DFT results

## 1L-BiOBr contacted by Pt(100)
r²SCAN+rVV10 with HSE06 band edges results
remark: this method failed a lab check: a barrier's change between two contacts, against spectra
hole injection barrier: 3.276 eV

## a-Si₀.₇Ga₀.₃O₁.₈₅ on GaN
r²SCAN with hybrid band edges results
remark: a learned potential made the glass
VBO (barrier for holes from GaN into Si₀.₇Ga₀.₃O₁.₈₅): 1.957 eV

## Hf₃Ga/a-HfO₂ gate stack
r²SCAN with HSE06 band edges results
remark: a learned potential made the glass; doubtful
hole injection barrier: 4.256 eV

## CoRh on amorphous HfO2
r²SCAN with HSE06 band edges results
remark: a learned potential made the glass; doubtful
hole injection barrier: 3.252 eV